Simulation summary

* barium gallium selenide BaGa2Se4 (Cccm, orthorhombic), Se vacancy defect (Vac(Se)), at fractional coordinates (0.24, 0.91, 0), position 8l: r2SCAN+rVV10 with HSE06 band edges zero-phonon transition energy for electron capture by the q = +1 defect 1.71 eV, lattice reorganization energy λ (e⁻ capture, initial q = +1) 1.01 eV, average phonon energy ⟨ħω⟩ for electron trapping at a defect of charge +1 17 meV, lower limit of the Huang-Rhys parameter for electron capture at q = +1 59.3, classical nonradiative multiphonon (NMP) barrier for electron capture in charge state +1 0.12 eV, emission peak energy for radiative electron capture in charge state +1 0.70 eV
* intermetallic Ca2In5Bi (Pbam, orthorhombic): r2SCAN meta-GGA perceptual lightness L* 91, a* value 0.00, b* 1, chroma (C*ab) 1
* CO2-III (Cmce, orthorhombic): HSE06 hybrid DFT theoretical electronic band gap 8.27 eV
* SrAgNpTe3 (P21/m): r2SCAN+rVV10 cohesive energy of the solid 4.20 eV/atom, ρ 6.92 g/cc, DFT+SOC formation energy -1.234 eV/atom
* K6CoSe4 (P63mc), at 300 K: r2SCAN+rVV10 phonon frequency below which 50% of the heat is carried 29 cm-1, phonon frequency below which 90% of the heat is carried 86 cm-1
* intermetallic Ca2IrZn6 (P-3m1, trigonal): r2SCAN meta-GGA number of 5d electrons per iridium atom in filled states 8.7, occupied Ir 5d band center relative to the Fermi level -2.37 eV, number of 3d electrons per zinc atom in filled states 10, occupied Zn 3d band center relative to the Fermi level -7.52 eV
* hexagonal magnesium diboride (10-10)/rhombohedral rubidium iodate (11-20), lattice match 2: r2SCAN+rVV10 minimum distance across the interface d_min 1.23 Å, interface dipole potential step ΔV -0.0983 eV
* Hf2Pt2Co2ZnGa (P-4m2, tetragonal), under 3 GPa: PBEsol+DMFT maximum dynamically screened moment of a d shell in the paramagnetic state 0.888 Bohr magnetons, largest instantaneous d-shell magnetic moment 1.554 Bohr magnetons, quasiparticle mass enhancement 2.668
* molybdenum gallium carbide Mo2Ga2C (P63/mmc, hexagonal): r2SCAN meta-GGA ratio of absorption cross-section to particle volume for a small sphere suspended in water at wavelengths of 400 to 700 nm 9.4 μm²/μm³, ratio of absorption cross-section to particle volume for a small sphere suspended in water at wavelengths of 700 to 1350 nm 2.8 μm²/μm³
* Cu2HgSiS4 (Pmn21, orthorhombic), absolute temperature 300 K: r2SCAN meta-GGA median phonon MFP for thermal transport 110 nm, median group speed of heat-conducting phonon modes 2.0 km s⁻¹, median lifetime of heat-carrying phonons 46 ps
* intermetallic Rh4Zn3Ga (P4/mmm, tetragonal): r2SCAN meta-GGA plasma energy 6.49 eV, root-mean-square Fermi velocity 7.74 ×10⁵ m/s, ρ0 × λ 9.41 ×10⁻¹⁶ Ω m², minimum unscreened plasma frequency 6.48 eV, plasma frequency along the direction where it is highest 6.49 eV, resistivity × MFP along the best axis 9.30 ×10⁻¹⁶ Ω m²
* NaY(PO4)F (C2/m, monoclinic): r2SCAN meta-GGA EFG Vzz (Na) 0.69 ×10²¹ V/m², EFG asymmetry parameter η at the Na site 0.12, Na quadrupolar coupling constant CQ (absolute value) 1.73 MHz, position of the highest-frequency peak in the sodium NQR spectrum 0.868 MHz, EFG Vzz (Y) 1.49 ×10²¹ V/m², EFG asymmetry parameter η at the Y site 0.83
* Ba2SiTe4 (P21/m, monoclinic): HSE06 hybrid DFT theoretical electronic band gap 1.77 eV
* intermetallic V3In (Pm-3n, cubic): DFT (PBEsol) (remark: the magnetic order is undecided) largest atomic magnetic moment 0.10 Bohr magnetons, Js 0.08 T, modulus of the electron spin polarization P(EF) 3 %, energy gain of the FM state over the most stable alternative spin configuration 0.0 meV per magnetic atom
* cesium cobalt sulfide CsCoS2 (R3m, rhombohedral): RPA@PBEsol (remark: doubtful: it includes the strain energy of another functional's geometry) formation energy -0.74 eV/atom
* ordered RbAl0.75Ga0.25Si0.5Ge0.5 (Imm2, orthorhombic): DFT (PBEsol) formation energy -0.07 eV/atom
* Sn2P2S6 (C2/m, monoclinic): r2SCAN+rVV10 hole effective mass along b 0.36 m_e, hole mass 5° off the a-axis 0.87 m_e, hole eff. mass (5° from ab-plane normal) 1.7 m_e
* spinel MgRh2O4 (Fd-3m), electrons: HSE06+SOC peak τ-scaled power factor σS²/τ at room temperature 19 ×10¹⁰ W/(m K² s), peak τ-scaled power factor σS²/τ at 600 K 51 ×10¹⁰ W/(m K² s), peak τ-scaled power factor σS²/τ at 900 K 85 ×10¹⁰ W/(m K² s)
* Ti4ZrSiN2 (P-6m2, hexagonal): r2SCAN meta-GGA N(E) within ~0.2 eV of EF 0.633 states/eV per atom
* O71.43Ta28.57 glass, interstitial C (C(i)), mean of the individual site values: r2SCAN meta-GGA (remark: the same calculation in HSE06 failed its lab check; a learned potential made the glass) (2+/4-) level relative to the valence band maximum 3.03 eV
* Zn16Ge8Si7BN32 (P1): r2SCANh theoretical SOC-corrected band gap 0.96 eV, ρ 5.57 g/cc, decomposition energy (negative if stable) 49 meV per atom
* ordered Sc0.25In0.25Al0.5N (P-4m2, tetragonal): PET-OMat-S (machine-learned potential) (remark: without LO-TO splitting) top zone-centre optical mode 712 cm-1
* intermetallic TiNb5Sn2 (P-4m2, tetragonal): r2SCAN meta-GGA EFG Vzz (Ti) -1.23 ×10²¹ V/m², EFG asymmetry parameter η at the Ti site 0.00, Ti quadrupolar coupling constant CQ (absolute value) 7.35 MHz, position of the highest-frequency peak in the titanium NQR spectrum 1.57 MHz, EFG Vzz (Sn) 1.16 ×10²¹ V/m², EFG asymmetry parameter η at the Sn site 0.22
* intermetallic Hf2Al (Cmcm, orthorhombic): DFT (PBEsol) N(E) within ~0.2 eV of EF 0.789 states/eV per atom, Hill-averaged shear modulus GH 59.18 GPa, isotropic Young's modulus in the Voigt–Reuss–Hill (VRH) scheme 151.2 GPa, Poisson's ratio (Voigt–Reuss–Hill average) 0.278, polycrystalline longitudinal elastic wave velocity vl 4.195 km s⁻¹, S-wave velocity of the polycrystalline material 2.328 km s⁻¹